{"formula": "LaYGa6", "sg": "P-6m2", "xc": "r²SCAN", "free-carrier plasma frequency [eV]": 4.03, "rms Fermi velocity ⟨v_F²⟩^(1/2) [×10⁵ m/s]": 6.83, "ρλ [×10⁻¹⁶ Ω m²]": 22.1, "lowest Drude plasma frequency [eV]": 3.07, "highest plasma frequency ω_p in any direction [eV]": 5.47, "ρλ product along the best axis [×10⁻¹⁶ Ω m²]": 12.4}
{"formula": "HfTaNb2", "sg": "P4/mmm, No. 123", "xc": "r²SCAN", "free-carrier plasma frequency [eV]": 6.81, "rms Fermi velocity ⟨v_F²⟩^(1/2) [×10⁵ m/s]": 4.81, "ρλ [×10⁻¹⁶ Ω m²]": 5.38, "lowest Drude plasma frequency [eV]": 5.83, "highest plasma frequency ω_p in any direction [eV]": 7.25, "ρλ product along the best axis [×10⁻¹⁶ Ω m²]": 4.68}
{"formula": "AgAu7In2Sb2", "sg": "C2/m, No. 12", "xc": "r²SCAN", "free-carrier plasma frequency [eV]": 5.33, "rms Fermi velocity ⟨v_F²⟩^(1/2) [×10⁵ m/s]": 8.15, "ρλ [×10⁻¹⁶ Ω m²]": 15.6, "lowest Drude plasma frequency [eV]": 3.59, "highest plasma frequency ω_p in any direction [eV]": 6.32, "ρλ product along the best axis [×10⁻¹⁶ Ω m²]": 11.9}
{"formula": "Ta2RhAu", "sg": "I4/mmm, No. 139", "xc": "r²SCAN", "free-carrier plasma frequency [eV]": 5.94, "rms Fermi velocity ⟨v_F²⟩^(1/2) [×10⁵ m/s]": 6.16, "ρλ [×10⁻¹⁶ Ω m²]": 9.14, "lowest Drude plasma frequency [eV]": 5.92, "highest plasma frequency ω_p in any direction [eV]": 5.98, "ρλ product along the best axis [×10⁻¹⁶ Ω m²]": 9.11}
{"formula": "MnSn3", "sg": "Cmce", "xc": "r²SCAN", "free-carrier plasma frequency [eV]": 3.48, "rms Fermi velocity ⟨v_F²⟩^(1/2) [×10⁵ m/s]": 4.89, "ρλ [×10⁻¹⁶ Ω m²]": 21.9, "lowest Drude plasma frequency [eV]": 3.28, "highest plasma frequency ω_p in any direction [eV]": 3.72, "ρλ product along the best axis [×10⁻¹⁶ Ω m²]": 21.7}
{"formula": "Hf4PdAl", "sg": "I422, No. 97", "xc": "r²SCAN", "free-carrier plasma frequency [eV]": 2.49, "rms Fermi velocity ⟨v_F²⟩^(1/2) [×10⁵ m/s]": 2.13, "ρλ [×10⁻¹⁶ Ω m²]": 19.4, "lowest Drude plasma frequency [eV]": 2.00, "highest plasma frequency ω_p in any direction [eV]": 3.25, "ρλ product along the best axis [×10⁻¹⁶ Ω m²]": 12.6}
{"formula": "BaZn2Sn2", "sg": "I4/mmm", "xc": "r²SCAN", "free-carrier plasma frequency [eV]": 3.54, "rms Fermi velocity ⟨v_F²⟩^(1/2) [×10⁵ m/s]": 7.72, "ρλ [×10⁻¹⁶ Ω m²]": 32.4, "lowest Drude plasma frequency [eV]": 2.72, "highest plasma frequency ω_p in any direction [eV]": 3.88, "ρλ product along the best axis [×10⁻¹⁶ Ω m²]": 28.1}
{"formula": "Ni8AlAs2", "sg": "Immm", "xc": "r²SCAN", "free-carrier plasma frequency [eV]": 3.45, "rms Fermi velocity ⟨v_F²⟩^(1/2) [×10⁵ m/s]": 3.33, "ρλ [×10⁻¹⁶ Ω m²]": 14.8, "lowest Drude plasma frequency [eV]": 2.87, "highest plasma frequency ω_p in any direction [eV]": 4.09, "ρλ product along the best axis [×10⁻¹⁶ Ω m²]": 10.8}
{"formula": "V2Mo4Al3C3", "sg": "C2/c", "xc": "r²SCAN", "free-carrier plasma frequency [eV]": 3.88, "rms Fermi velocity ⟨v_F²⟩^(1/2) [×10⁵ m/s]": 3.21, "ρλ [×10⁻¹⁶ Ω m²]": 12.5, "lowest Drude plasma frequency [eV]": 2.19, "highest plasma frequency ω_p in any direction [eV]": 4.51, "ρλ product along the best axis [×10⁻¹⁶ Ω m²]": 9.74}
{"formula": "ZrTa14Nb", "sg": "Cmmm, No. 65", "xc": "r²SCAN", "free-carrier plasma frequency [eV]": 6.56, "rms Fermi velocity ⟨v_F²⟩^(1/2) [×10⁵ m/s]": 4.79, "ρλ [×10⁻¹⁶ Ω m²]": 5.93, "lowest Drude plasma frequency [eV]": 5.83, "highest plasma frequency ω_p in any direction [eV]": 7.55, "ρλ product along the best axis [×10⁻¹⁶ Ω m²]": 4.54}
{"formula": "Hf5B6", "sg": "Cmmm, No. 65", "xc": "r²SCAN", "free-carrier plasma frequency [eV]": 4.25, "rms Fermi velocity ⟨v_F²⟩^(1/2) [×10⁵ m/s]": 5.26, "ρλ [×10⁻¹⁶ Ω m²]": 14.9, "lowest Drude plasma frequency [eV]": 2.80, "highest plasma frequency ω_p in any direction [eV]": 6.02, "ρλ product along the best axis [×10⁻¹⁶ Ω m²]": 7.60}
{"formula": "KI2Br6", "sg": "C2/c", "xc": "r2SCAN+rVV10", "free-carrier plasma frequency [eV]": 2.25, "rms Fermi velocity ⟨v_F²⟩^(1/2) [×10⁵ m/s]": 5.10, "ρλ [×10⁻¹⁶ Ω m²]": 52.1, "lowest Drude plasma frequency [eV]": 0.09, "highest plasma frequency ω_p in any direction [eV]": 3.79, "ρλ product along the best axis [×10⁻¹⁶ Ω m²]": 18.6}
{"formula": "MgPd4Zn2Ge", "sg": "P4/mmm, No. 123", "xc": "r²SCAN", "free-carrier plasma frequency [eV]": 6.56, "rms Fermi velocity ⟨v_F²⟩^(1/2) [×10⁵ m/s]": 8.07, "ρλ [×10⁻¹⁶ Ω m²]": 9.52, "lowest Drude plasma frequency [eV]": 6.25, "highest plasma frequency ω_p in any direction [eV]": 6.71, "ρλ product along the best axis [×10⁻¹⁶ Ω m²]": 9.07}
{"formula": "Ca5GaBi6", "sg": "C2/m, No. 12", "xc": "r2SCAN+rVV10", "free-carrier plasma frequency [eV]": 4.92, "rms Fermi velocity ⟨v_F²⟩^(1/2) [×10⁵ m/s]": 9.07, "ρλ [×10⁻¹⁶ Ω m²]": 19.4, "lowest Drude plasma frequency [eV]": 1.92, "highest plasma frequency ω_p in any direction [eV]": 6.03, "ρλ product along the best axis [×10⁻¹⁶ Ω m²]": 13.0}
{"formula": "Nb4AuC2O", "sg": "P-6m2, No. 187", "xc": "r²SCAN", "free-carrier plasma frequency [eV]": 4.53, "rms Fermi velocity ⟨v_F²⟩^(1/2) [×10⁵ m/s]": 5.27, "ρλ [×10⁻¹⁶ Ω m²]": 13.2, "lowest Drude plasma frequency [eV]": 2.85, "highest plasma frequency ω_p in any direction [eV]": 5.17, "ρλ product along the best axis [×10⁻¹⁶ Ω m²]": 10.1}
{"formula": "Pt2InSn", "sg": "P-6m2, No. 187", "xc": "r²SCAN", "free-carrier plasma frequency [eV]": 7.34, "rms Fermi velocity ⟨v_F²⟩^(1/2) [×10⁵ m/s]": 11.1, "ρλ [×10⁻¹⁶ Ω m²]": 10.3, "lowest Drude plasma frequency [eV]": 5.37, "highest plasma frequency ω_p in any direction [eV]": 8.15, "ρλ product along the best axis [×10⁻¹⁶ Ω m²]": 8.50}